With r2SCAN+rVV10, we obtain for InSe3 (P1) (at 600 K) a 3rd-order/2nd-order force ratio in percent for thermal displacements with classical statistics of 28, a percentage contribution of four-phonon processes to the scattering of heat-carrying phonons of 16 and a 100 × κC/(κP + κC) of 14.
Calculations on Nb4Ti4Ru4Al3Ga (No. 215) with MS-PBEl yield a density of electronic states g(E) within roughly 0.4 eV on either side of the Fermi level of 0.693 states/eV per atom, a spin polarization near EF of 75.44 % and a maximum local spin moment of 1.197 μ_B.
With HSE06 hybrid DFT, we obtain for La6WO12 (No. 148) a largest principal value of the lattice thermal conductivity tensor at room temperature (HSE06, phonon BTE) of 3.30 W m⁻¹ K⁻¹.
With r2SCAN+U, we obtain for CrP3O9 (P21/c) (at 300 K) a phonon frequency below which 50% of the heat is carried of 60 cm-1 and a phonon frequency below which 90% of the heat is carried of 295 cm-1.
With r2SCAN meta-GGA, we obtain for Ca5Pd6Ge6 (No. 229) a maximum phonon energy of 31 meV.
With r2SCAN meta-GGA, we obtain for Ni3IrSb8 (No. 10) an elastic shear modulus of 50.8 GPa, a Young modulus of 131 GPa, a Poisson's ratio ν of 0.29, a D_calc of 8.61 g/cm³, a K of 102 GPa and a universal anisotropy index (5G_V/GR + KV/KR − 6) of 1.4.
Calculations on La4GeTe2Se (No. 10) with r2SCAN+rVV10 yield a density of states at the Fermi level with spin-orbit coupling of 0.44 per eV per atom.
Calculations on NiBiSb (Pmn21) with r2SCAN meta-GGA yield an average Bader volume per Ni atom of 14.5 Å^3, an average Bader volume per Bi atom of 27.0 Å^3 and an average Bader volume per Sb atom of 26.0 Å^3.
With DFT (PBEsol), we obtain for MnFe6Al5 (Cmmm) (-3% biaxial strain in the (001) plane) a longest Mn–neighbour distance in the first coordination sphere of 2.408 angstrom and an ε⊥ (normal to the (001) plane) of 3.171 %.
Calculations on Rb2NaNbSe4 (No. 70) with r2SCAN+rVV10 yield a volume per atom of 34.3 Å³/atom.
Experiment gives AlSeCl (monoclinic, P21/m) a density of 2.43 g/cm³. Calculations on AlSeCl (C2/m) with r2SCAN+rVV10 yield a formation energy relative to the convex hull of 7 meV atom⁻¹, an E_coh of 3.96 eV atom⁻¹ and a D_calc of 3.01 g/cm³.
Calculations on a substitutional La impurity at the Ca site (La(Ca)) in Ca5Si2N6 (No. 12) (at (x, y, z) = (0, 0.19, 0), Wyckoff 4g) with r2SCAN with HSE06 band edges (remark: further charges may be stable) yield an unpaired electron number in the q = +1 state of 0.00 and an unpaired electron number in the q = 0 state of 1.
With r2SCAN+rVV10, we obtain for BaSr2LaSe4 (No. 10) a real part of the relative permittivity at 633 nm of 3.1 and an Im(ε) at 633 nm of 0.56.
With r2SCAN meta-GGA, we obtain for CsH4F5 (No. 88) a hole effective mass in the ab plane of 27 mₑ.
Calculations on the HfC(100) [Fm-3m]/Hf(10-10) [P6_3/mmc] interface with r2SCAN+rVV10 yield a work of separation of 3.32 J m⁻², a shortest interatomic distance across the interface of 2.24 angstrom and a contact potential difference of 0.204 eV.
With HSE06 hybrid DFT, we obtain for AuP3O8 (No. 12) a volume per atom of 13.5 Å³/atom.
Calculations on Ta5S8 (P63/mmc) with r2SCAN meta-GGA yield an elastic shear modulus of 71.8 GPa, a Young modulus of 175 GPa, a Poisson's ratio ν of 0.22, a D_calc of 8.05 g/cm³, a K of 102 GPa and a universal anisotropy index (5G_V/GR + KV/KR − 6) of 0.13.
With r2SCAN with spin–orbit coupling, we obtain for hole carriers in Ca5Ta4O15 (No. 165) (remark: The holes are so heavy that they may hop rather than move in bands, which the calculation assumes) a Seebeck coefficient (1e+18 cm⁻³ doping, 900 K) of 887 μV/K, a Seebeck coefficient (1e+19 cm⁻³ doping, 900 K) of 689 μV/K, a Seebeck coefficient (1e+20 cm⁻³ doping, 900 K) of 491 μV/K and a Seebeck coefficient (1e+21 cm⁻³ doping, 900 K) of 293 μV/K.
With r2SCAN meta-GGA, we obtain for Ti2Au (No. 139) a volume per atom of 17.0 Å³/atom.
Calculations on YSc2IO8 (No. 65) with r2SCAN meta-GGA yield a formation energy relative to the convex hull of 34 meV atom⁻¹, an E_coh of 5.54 eV atom⁻¹, a D_calc of 4.78 g/cm³ and a spin-orbit-corrected formation energy per atom of -2.517 eV atom⁻¹.
Calculations on YRh2Sb2 (No. 129) with r2SCAN meta-GGA yield an optical absorption per unit volume of a small spherical particle in water between 400 and 700 nm of 19 μm²/μm³ and an optical absorption per unit volume of a small spherical particle in water between 700 and 1350 nm of 6.8 μm²/μm³.
Calculations on Mg2CuN (Cmcm) with r2SCAN meta-GGA yield an average Bader volume per Mg atom of 5.6 Å^3, an average Bader volume per Cu atom of 22.8 Å^3 and an average Bader volume per N atom of 20.0 Å^3.
With r2SCAN+rVV10, we obtain for RuS (ruthenium monosulfide) (No. 129) an unscreened Drude plasma energy of 3.66 eV, a minimum unscreened ħω_p over polarizations of 1.70 eV, a lowest plasmon frequency of 21.99 eV, a solar absorptance of an opaque sample of 58 %, a VLT (10 nm film) of 24 % and a width of the hyperbolic frequency range of 0.14 eV.
Calculations on Fd-3m LiZn(110) on Cmc21 Y3GaO6(110) with r2SCAN+rVV10 with HSE06 band edges (remark: this method failed a lab check: a barrier's change between two metals on one substrate) yield a barrier height ΦBn of 1.11 eV and a barrier height ΦBp of 4.32 eV.